Simulation summary

rev-vdW-DF2 gives Na2AgAsO4 (space group I-4) an electron effective mass of 0.39 electron masses. r2SCAN+rVV10 gives CsRbAgP (space group Ama2) an electron effective mass of 0.55 electron masses. DFT (PBEsol) predicts that SrH4O2BrCl (space group #8) has an electron effective mass of 0.43 electron masses. DFT (r2SCAN) predicts that Cu3ScSe3 (space group #148) has an electron effective mass of 1.30 electron masses. r2SCAN+U+rVV10 gives InSnVCl6 (space group #149) an electron effective mass of 3.50 electron masses. r2SCAN+U gives YTiO3 (space group #9) an electron effective mass of 2.80 electron masses. r2SCAN+rVV10 predicts that GdBiCuO4 (space group #107) has an electron effective mass of 0.82 electron masses. hybrid DFT (HSE06) gives Ag3TlZrS4 (space group P-43m) (-0.5% biaxial strain in the (001) plane) (remark: doubtful) an electron effective mass of 0.64 electron masses.